DFT results

HSE06 predicts that Al2NiCo in P4/mmm, no. 123 (on the lattice of CoNiZn2) has a lowest optical phonon at the zone centre (negative if imaginary) of 129.6 cm⁻¹.
r²SCAN+rVV10 gives Y4Se3S2 in C2/m an interband ε2 (0.5 eV) of 15, an interband ε2 (0.75 eV) of 9.1, an interband ε2 (1 eV) of 8.8, an interband ε2 (1.25 eV) of 4.5, an interband ε2 (1.5 eV) of 2.3 and an interband ε2 (2 eV) of 0.83.
r2SCAN predicts that GaCuPtNi in F-43m, no. 216 has an electrons per atom (filled shells, Ni 3d) of 9.0, a band centre from the Fermi level (filled shells, Ni 3d) of -1.69 eV, an electrons per atom (filled shells, Pt 5d) of 9.1, a band centre from the Fermi level (filled shells, Pt 5d) of -4.07 eV, an electrons per atom (filled shells, Cu 3d) of 9.7 and a band centre from the Fermi level (filled shells, Cu 3d) of -2.90 eV.
r²SCAN+U gives Ti2Mn6Ca7SrO22 in P1, no. 1 an electrons per atom (filled shells, Mn 3d) of 4.9, a band centre from the Fermi level (filled shells, Mn 3d) of -4.62 eV, an electrons per atom (filled shells, Ti 3d) of 2.0, a band centre from the Fermi level (filled shells, Ti 3d) of -4.79 eV, an electrons per atom (filled shells, O 2p) of 5.1 and a band centre from the Fermi level (filled shells, O 2p) of -3.72 eV.
r2SCAN predicts that Mg2Ag3SbO6 in P3112, no. 151 has a specific heat at 300 K of 0.402 J/(g K).
r²SCAN with hybrid band edges predicts that amorphous SiZrO4 on GaN (remark: a learned potential made the glass) has a hole barrier of 1.802 eV.
r2SCAN predicts that InZn2Pt9 in P4/mmm, no. 123 has a states at the Fermi level of 0.79 per eV per atom.
HSE06 predicts that Hf7SiO16 in P1 has a calculated band gap of 6.11 eV.
r2SCAN predicts that InPd5Si in P4/mmm, no. 123 has a shear modulus of 58.5 GPa, a Young's modulus of 157 GPa, a Poisson ratio of 0.34, a density of 10.2 g/cm³, a hydrostatic bulk modulus of 168 GPa and a universal anisotropy index of 0.50.
r²SCAN + spin-orbit coupling gives free carriers (electrons) in MgCaSrF6 in P-31c, no. 163 a highest power factor over relaxation time (300 K) of 3.1 ×10¹⁰ W/(m K² s) and a highest power factor over relaxation time (900 K) of 17 ×10¹⁰ W/(m K² s).
HSE06 gives Rb vacancy in RbSn2(PO4)3 in R-3 (site 3a at 0 0 0) (remark: further charges may be stable) a transition level above valence band (0/-1) of 0.67 eV and a transition level below conduction band (0/-1) of 5.03 eV.
r2SCAN gives InAg5F8 in C2/m, no. 12 an energy above hull of 42 meV/atom, a cohesive energy of 3.30 eV/atom and a density of 6.11 g/cm³.